First-principles data

| formula | symmetry | system | functional | remark | result |
|---|---|---|---|---|---|
| CdZnSi2As4 | I-4 | electrons | HSE06 + SOC | - | peak τ-scaled power factor σS²/τ at 300 K 15 ×10¹⁰ W/(m K² s); peak τ-scaled power factor σS²/τ at 600 K 53 ×10¹⁰ W/(m K² s); peak τ-scaled power factor σS²/τ at 900 K 97 ×10¹⁰ W/(m K² s) |
| monoclinic Ag2 S5 Sr2 Zr1 | C2/m, #12 | conduction electrons | r2SCAN + SOC | The undoped crystal's own electrons and holes change the coefficient by 10 μV/K or more up to 10¹⁸ per cm³ at 600 K and up to 10¹⁹ at 900 K, and the second set's often at heavier doping and lower temperature too. Those values hang on the gap, and on giving electrons and holes the same relaxation time. r2SCAN usually makes a gap too narrow. HSE06 gives these bands a gap of 1.16 eV | peak τ-scaled power factor σS²/τ at 300 K 6.6 ×10¹⁰ W/(m K² s); peak τ-scaled power factor σS²/τ at 600 K 15 ×10¹⁰ W/(m K² s); peak τ-scaled power factor σS²/τ at 900 K 23 ×10¹⁰ W/(m K² s) |
| monoclinic Ba1 S4 Sr1 Ti1 | P21/m, #11 | conduction electrons | r2SCAN + SOC | - | peak τ-scaled power factor σS²/τ at 300 K 8.1 ×10¹⁰ W/(m K² s); peak τ-scaled power factor σS²/τ at 600 K 13 ×10¹⁰ W/(m K² s); peak τ-scaled power factor σS²/τ at 900 K 16 ×10¹⁰ W/(m K² s) |
| zinc metagermanate ilmenite | - | conduction electrons | r2SCAN + SOC | - | peak τ-scaled power factor σS²/τ at 300 K 2.1 ×10¹⁰ W/(m K² s); peak τ-scaled power factor σS²/τ at 600 K 5.8 ×10¹⁰ W/(m K² s); peak τ-scaled power factor σS²/τ at 900 K 11 ×10¹⁰ W/(m K² s) |
| pyrite-type osmium disulfide | - | mobile holes (h⁺) | HSE06 + SOC | - | peak τ-scaled power factor σS²/τ at 300 K 17 ×10¹⁰ W/(m K² s); peak τ-scaled power factor σS²/τ at 600 K 34 ×10¹⁰ W/(m K² s); peak τ-scaled power factor σS²/τ at 900 K 44 ×10¹⁰ W/(m K² s) |
| α-strontium pyrovanadate | P-1, #2 | conduction electrons | r2SCAN + SOC | The electrons are so heavy that they may hop rather than move in bands, which the calculation assumes | peak τ-scaled power factor σS²/τ at 300 K 3.6 ×10¹⁰ W/(m K² s); peak τ-scaled power factor σS²/τ at 600 K 3.7 ×10¹⁰ W/(m K² s) |
| orthorhombic Au3 Nb1 Se2 Te2 | Cmm2, #35 | conduction electrons | r2SCAN + SOC | The undoped crystal's own electrons and holes change the coefficient by 10 μV/K or more up to 10¹⁸ per cm³ at 900 K, and the second set's often at heavier doping and lower temperature too. Those values hang on the gap, and on giving electrons and holes the same relaxation time. r2SCAN usually makes a gap too narrow. HSE06 gives these bands a gap of 1.46 eV | peak τ-scaled power factor σS²/τ at 300 K 15 ×10¹⁰ W/(m K² s); peak τ-scaled power factor σS²/τ at 600 K 23 ×10¹⁰ W/(m K² s); peak τ-scaled power factor σS²/τ at 900 K 26 ×10¹⁰ W/(m K² s) |
| tetragonal In1 P1 Pt5 | P4/mmm, #123 | conduction electrons | r2SCAN + SOC | The undoped crystal's own electrons and holes change the coefficient by 10 μV/K or more up to 10²¹ per cm³ at 300 K, up to 10²¹ at 600 K and up to 10²¹ at 900 K, and the second set's often at heavier doping and lower temperature too. Those values hang on the overlap, and on giving electrons and holes the same relaxation time. r2SCAN can close a real gap. HSE06 gives these bands no gap | peak τ-scaled power factor σS²/τ at 300 K 0.55 ×10¹⁰ W/(m K² s); peak τ-scaled power factor σS²/τ at 600 K 2.7 ×10¹⁰ W/(m K² s); peak τ-scaled power factor σS²/τ at 900 K 6.4 ×10¹⁰ W/(m K² s) |
| tetragonal O8 P1 V1 Y2 | I-4m2, #119 | mobile holes (h⁺) | HSE06 + SOC | - | peak τ-scaled power factor σS²/τ at 300 K 11 ×10¹⁰ W/(m K² s); peak τ-scaled power factor σS²/τ at 600 K 26 ×10¹⁰ W/(m K² s); peak τ-scaled power factor σS²/τ at 900 K 36 ×10¹⁰ W/(m K² s) |
| monoclinic B2 Ba2 O6 Sr1 | C2/m, #12 | mobile holes (h⁺) | HSE06 + SOC | - | peak τ-scaled power factor σS²/τ at 300 K 11 ×10¹⁰ W/(m K² s); peak τ-scaled power factor σS²/τ at 600 K 22 ×10¹⁰ W/(m K² s); peak τ-scaled power factor σS²/τ at 900 K 23 ×10¹⁰ W/(m K² s) |
| monoclinic La1 O4 Y1 | Cm, #8 | conduction electrons | r2SCAN + SOC | - | peak τ-scaled power factor σS²/τ at 300 K 13 ×10¹⁰ W/(m K² s); peak τ-scaled power factor σS²/τ at 600 K 30 ×10¹⁰ W/(m K² s); peak τ-scaled power factor σS²/τ at 900 K 36 ×10¹⁰ W/(m K² s) |
| orthorhombic Ba1 Cu1 La1 Se1 Te2 | Cmcm, #63 | mobile holes (h⁺) | r2SCAN + SOC | The undoped crystal's own electrons and holes change the coefficient by 10 μV/K or more up to 10¹⁸ per cm³ at 900 K, and the second set's often at heavier doping and lower temperature too. Those values hang on the gap, and on giving electrons and holes the same relaxation time. r2SCAN usually makes a gap too narrow. HSE06 gives these bands a gap of 1.22 eV | peak τ-scaled power factor σS²/τ at 300 K 5.5 ×10¹⁰ W/(m K² s); peak τ-scaled power factor σS²/τ at 600 K 15 ×10¹⁰ W/(m K² s); peak τ-scaled power factor σS²/τ at 900 K 24 ×10¹⁰ W/(m K² s) |
| B8 barium oxide | - | mobile holes (h⁺) | r2SCAN + SOC | - | peak τ-scaled power factor σS²/τ at 300 K 42 ×10¹⁰ W/(m K² s); peak τ-scaled power factor σS²/τ at 600 K 91 ×10¹⁰ W/(m K² s); peak τ-scaled power factor σS²/τ at 900 K 110 ×10¹⁰ W/(m K² s) |
| monoclinic cesium hydrogen sulfate (CsHSO4) | P21/c, #14 | conduction electrons | r2SCAN + SOC | - | peak τ-scaled power factor σS²/τ at 600 K 8.1 ×10¹⁰ W/(m K² s); peak τ-scaled power factor σS²/τ at 900 K 15 ×10¹⁰ W/(m K² s) |
| monoclinic Ba2 Cu2 S5 Zr1 | C2/m, #12 | conduction electrons | HSE06 + SOC | - | peak τ-scaled power factor σS²/τ at 300 K 5.7 ×10¹⁰ W/(m K² s); peak τ-scaled power factor σS²/τ at 600 K 16 ×10¹⁰ W/(m K² s); peak τ-scaled power factor σS²/τ at 900 K 24 ×10¹⁰ W/(m K² s) |
| tetragonal Ga2 Se1 Si1 | I-42d, #122 | conduction electrons | r2SCAN + SOC | - | maximum power factor divided by relaxation time at 300 K with a Seebeck coefficient magnitude of at least 100 μV/K 15 ×10¹⁰ W/(m K² s); maximum power factor divided by relaxation time at 600 K with a Seebeck coefficient magnitude of at least 100 μV/K 60 ×10¹⁰ W/(m K² s) |